Calculated properties

With VASP (PBEsol), we obtain for Be-doped BP (10^20.37 cm⁻³) grown at 1100 °C with an anion share of 1 (remark: in holes, at the solubility limit) a log10 of the doping limit per cm³ of 18.55.
Calculations on GaAs-based alloy (AlAs fraction: 25%, dopant: Cd, doping level: 10^16.1/cm³, growth temp.: 875 °C, anion share: 0.5) with VASP (PBEsol with hybrid band edges) (remark: in holes, at the solubility limit) yield a log10 of the doping limit per cm³ of 18.45.
Calculations on 10^20.3 cm⁻³ Zn-doped CuInSe2 from growth at 950 °C, Cu share 0.8 and anion share 0.8 with VASP (PBEsol) (remark: in holes, at the solubility limit) yield a log10 of the doping limit per cm³ of 20.91.
Calculations on CuAlO2–CuGaO2 alloy (50% CuGaO2) doped with Mg to 10^20.14 cm⁻³, grown at 950 °C, anion share 0.7, copper share 1 and a hydrogen partial pressure of 10^−2 bar, with a post-growth anneal at 600 °C with our DFT code (r2SCAN) (remark: hydrogen from H2 or its compound with the anion, whichever gives it the lower chemical potential; in holes, at the solubility limit) yield a log10 of the doping limit per cm³ of 20.99.
Calculations on Be-doped GaAs (10^18.5 cm⁻³) grown at 850 °C with an anion share of 0.75 with our DFT code (r2SCAN) (remark: in holes, at the solubility limit) yield a log10 of the doping limit per cm³ of 20.52.
With our DFT code (r2SCAN), we obtain for boron-doped diamond (C) with [B] = 10^19.3 cm⁻³ grown at 1700 °C (remark: in holes, at the solubility limit) a log10 of the doping limit per cm³ of 20.28.
Calculations on Si, doped with 10^19.6 cm⁻³ Ga, grown at 1200 °C with VASP (PBEsol with hybrid band edges) (remark: in holes, at the solubility limit) yield a log10 of the doping limit per cm³ of 20.04.
Calculations on P-doped ZnTe (10^17.9 cm⁻³) grown at 1000 °C with an anion share of 0.3 with VASP (PBEsol with hybrid band edges) (remark: in holes, at the solubility limit) yield a log10 of the doping limit per cm³ of 19.30.
With VASP (PBEsol), we obtain for Li-doped ZnSe (10^19 cm⁻³) grown at 1000 °C with an anion share of 1 (remark: in holes, at the solubility limit) a log10 of the doping limit per cm³ of 20.18.
Calculations on Be-doped BAs (10^18.8 cm⁻³) grown at 865 °C with an anion share of 0.5 with VASP (PBEsol with hybrid band edges) (remark: in holes, at the solubility limit) yield a log10 of the doping limit per cm³ of 19.13.
With VASP (PBEsol with hybrid band edges), we obtain for 10^19.85 cm⁻³ Mg-doped CuScO2 from growth at 835 °C, Cu share 0 and anion share 1 (remark: in holes, at the solubility limit) a log10 of the doping limit per cm³ of 17.44.
Calculations on As-doped ZnTe (10^19.25 cm⁻³) grown at 1000 °C with an anion share of 0.35 with VASP (PBEsol with hybrid band edges) (remark: in holes, at the solubility limit) yield a log10 of the doping limit per cm³ of 19.44.
Calculations on SnS-based alloy (SnSe fraction: 30%, dopant: Na, doping level: 10^19.6/cm³, growth temp.: 300 °C, anion share: 1) with VASP (PBEsol) (remark: in holes, at the solubility limit) yield a log10 of the doping limit per cm³ of 20.16.
Calculations on CdTe with 20% ZnTe, doped with 10^17.6 cm⁻³ As, grown at 520 °C with anion share 0.2 with HSE (33% exchange) defect energies with mass action (remark: in holes, at the solubility limit) yield a log10 of the doping limit per cm³ of 17.66.
With VASP (PBEsol with hybrid band edges), we obtain for Mg-doped GaSe (10^16.55 cm⁻³) grown at 550 °C with an anion share of 1 (remark: in holes, at the solubility limit) a log10 of the doping limit per cm³ of 14.96.
Calculations on Li-doped MgTe (10^17.65 cm⁻³) grown at 600 °C with an anion share of 1 with VASP (PBEsol with hybrid band edges) (remark: in holes, at the solubility limit) yield a log10 of the doping limit per cm³ of 10.88.